Simulation summary

Crystal	Symmetry	Theory	Remark	Result
ScIn$_3$N$_4$	P3m1	MS2	-	unit cell volume (8 atoms) 122.8 Å³
Li$_2$Zn$_2$PAs	R3m	DFT (PBE)	-	unit cell volume (hexagonal axes) 302.3 Å³; number of formula units Z 3
antiperovskite Sc$_3$AlC	Pm$\bar{3}$m	HISS	-	unit cell volume (Z = 1) 90.57 Å³
Mg$_2$SnSiN$_4$	I$\bar{4}$2m	r2SCAN meta-GGA	-	unit cell volume 192.9 Å³; number of formula units Z 2; volume per atom 12.05 Å³
Mn4Pd2AlBi	Cm	PET-OMat-S (machine-learned potential)	not the ground state	unit cell volume (Z = 2) 261.0 Å³
Sc$_3$CuZn$_2$CdSi$_2$	Amm2	SevenNet-l3i5 (machine-learned potential)	-	unit cell volume (18 atoms) 311.9 Å³
IrSnAs	Pmn2$_1$	r2SCAN meta-GGA	-	unit cell volume 116.2 Å³; number of formula units Z 2
CaCuNiGa2	I-4m2	r2SCAN+rVV10	-	unit cell volume (Z = 2) 169.3 Å³; volume per atom 16.93 Å³
C16H16O4S	P-1	r2SCAN+rVV10	-	unit cell volume 671.9 Å³; number of formula units Z 2; volume per atom 9.080 Å³
BaRuTeO6	P312	SevenNet-l3i5 (machine-learned potential)	-	unit cell volume (9 atoms) 143.2 Å³
InAl3N3As	R3m	MACE-MPA-0 (machine-learned potential)	-	unit cell volume (hexagonal axes, 24 atoms) 345.5 Å³
ZnTe (zinc telluride)	P6$_3$/mmc	MACE-MPA-0 (machine-learned potential)	-	unit cell volume 96.70 Å³; number of formula units Z 2
half-Heusler YbPtSb	-	DFT (PBEsol)	-	unit cell volume (12 atoms) 277.4 Å³; volume per atom 23.11 Å³
Ti$_2$VW$_3$	P4/mmm	DFT (PBEsol)	-	unit cell volume (Z = 1) 90.41 Å³
SrIrPH	P3m1	r2SCAN+rVV10	-	unit cell volume (4 atoms) 67.00 Å³
In$_2$GaPAs$_2$	Imm2	r2SCAN meta-GGA	-	unit cell volume 306.8 Å³; number of formula units Z 2
CaInGaF$_6$	P312	r2SCAN meta-GGA	-	unit cell volume 156.6 Å³; number of formula units Z 1
NaBiCr$_2$O$_8$	I$\bar{4}$m2	r2SCAN meta-GGA	-	unit cell volume (24 atoms) 330.7 Å³
Li$_3$SnV$_4$O$_{12}$	P1	r2SCAN+U	-	unit cell volume (20 atoms) 198.2 Å³; volume per atom 9.910 Å³
Sn$_4$GeTe$_5$	I4	DFT (PBEsol)	-	unit cell volume 603.2 Å³; number of formula units Z 2
AgCuZnAl	P4mm	r2SCAN meta-GGA	-	unit cell volume (4 atoms) 56.71 Å³
MgSnSeTe	P4/mmm	PET-MAD-S 1.6 (machine-learned potential)	-	unit cell volume (4 atoms) 107.6 Å³
cotunnite-type PbBr2	Pnma	rev-vdW-DF2	-	unit cell volume (Z = 4) 367.1 Å³
Fe$_3$GaCd$_2$	P4/mmm	r2SCAN meta-GGA	-	unit cell volume 90.24 Å³; number of atoms in the cell 6; volume per atom 15.04 Å³